{"formula": "Cu1 Li3 S8", "sg": "P2₁2₁2, orthorhombic", "xc": "DFT (r2SCAN)", "lowest of the three principal plasma energies [eV]": 1.86, "ωp,mid/ωp,max (principal values)": 0.77, "solar absorptance αs (flat surface) [%]": 57, "T_vis (daylight, 10 nm thick film) [%]": 81, "plasmonic figure of merit −ε′/ε″ at 633 nm": 0.22, "reflectance R at λ = 633 nm [%]": 31}